Simulation summary

- Mn5Co2 in R-3m: r²SCAN conventional cell volume (hexagonal axes, 21 atoms) 267.3 Å³
- Na₂ZnGeSe₄ in Pc, no. 7: GGA-PBEsol conventional cell volume 403.3 Å³, number of formula units Z 2, volume per atom 25.21 Å³
- IrNb₃Mo₂Te₈ in P1, no. 1: r²SCAN+rVV10 conventional cell volume 370.6 Å³, number of formula units Z 1
- Sc₈Si in I4/mmm, no. 139: MACE-MPA-0 (machine-learned potential) conventional cell volume 402.9 Å³, number of atoms in the cell 18
- BaAs₂Bi in C2/m, no. 12: LDA conventional cell volume 466.3 Å³, number of atoms in the cell 16, volume per atom 29.15 Å³
- HfSiC₂ in P6₃mc, no. 186: GGA-PBEsol conventional cell volume (8 atoms) 103.8 Å³, volume per atom 12.98 Å³
- Cu6InSn2 in C2/m: GGA-PBEsol conventional cell volume (18 atoms) 287.7 Å³, volume per atom 15.98 Å³
- Ba₂NiWS₆ in Fm-3m, no. 225: GGA-PBEsol conventional cell volume (Z = 4) 824.7 Å³
- In₃Se₂S in Cm, no. 8: PET-OMAD-S+D3(BJ) (machine-learned potential) conventional cell volume 634.3 Å³, number of atoms in the cell 24
- Au2ZnSnS4 in I-42m: PBEsol+U conventional cell volume 351.4 Å³, number of formula units Z 2
- Sc₂CoCuSn₂ in Pmc2₁, no. 26: GGA-PBEsol conventional cell volume 213.6 Å³, number of formula units Z 2, volume per atom 17.80 Å³
- In₄AsN₂Sb in Pmm2, no. 25: GGA-PBE conventional cell volume (8 atoms) 185.7 Å³
- GaNbO₄ in C2/m, no. 12: r²SCAN conventional cell volume 298.7 Å³, number of formula units Z 4
- InN in P42/mnm: r²SCAN conventional cell volume (Z = 4) 130.8 Å³, volume per atom 16.35 Å³
- Li₃Sb in Fm-3m, no. 225: SevenNet-l3i5 (machine-learned potential) conventional cell volume (Z = 4) 281.5 Å³
- BaRuCdH₆ in Cm, no. 8: GGA-PBEsol conventional cell volume (18 atoms) 210.0 Å³, volume per atom 11.66 Å³
- Hf₇O₁₀F₈ in P2₁/m, no. 11: HSE conventional cell volume (50 atoms) 675.5 Å³, volume per atom 13.51 Å³
- AuSnBi in R-3m, no. 166: BEEF-vdW conventional cell volume (hexagonal axes, Z = 6) 554.5 Å³
- GeSi₂ in P3m1, no. 156: GGA-PBEsol conventional cell volume (Z = 4) 251.6 Å³
- HfRh₂Zn in Immm, no. 71: HSE12 conventional cell volume 120.6 Å³, number of atoms in the cell 8, volume per atom 15.07 Å³
- K₂BaMg₂Pb₅ in Immm, no. 71: r²SCAN conventional cell volume (20 atoms) 696.6 Å³, volume per atom 34.83 Å³
- ordered Na₀.₅Li₀.₅MnSe₂ in Pm, no. 6: GGA-PBE conventional cell volume 190.9 Å³, number of atoms in the cell 8
- Ta₃W₃Mo₂ in Immm, no. 71: PET-OMat-S (machine-learned potential) conventional cell volume 268.1 Å³, number of atoms in the cell 16
- MoNSeO₇ in P2₁, no. 4: r²SCAN+rVV10 conventional cell volume 528.0 Å³, number of atoms in the cell 40
- Sn₂Si₄C₅Ge in Pm, no. 6: PET-OMAD-S (machine-learned potential) conventional cell volume 158.9 Å³, number of atoms in the cell 12
- TeO2 in P62: r²SCAN conventional cell volume 162.5 Å³, number of formula units Z 3
- CsVI₃ in P6₃/mmc, no. 194: r²SCAN conventional cell volume 400.6 Å³, number of formula units Z 2, volume per atom 40.06 Å³
- InGa3Sb4 in Pmm2: MACE-MPA-0 (machine-learned potential) conventional cell volume (8 atoms) 250.4 Å³
- MoTiSnS₆ in P3m1, no. 156: r²SCAN+rVV10 conventional cell volume (9 atoms) 180.1 Å³
- LiSr2InGe2 in Pnma: r²SCAN conventional cell volume 606.2 Å³, number of formula units Z 4
- MoCrAsP3 in Cm: HSE conventional cell volume (Z = 2) 166.6 Å³
- ScNbP₂Cl₂ in P-6m2, no. 187: PBE+D3(BJ) conventional cell volume (6 atoms) 113.0 Å³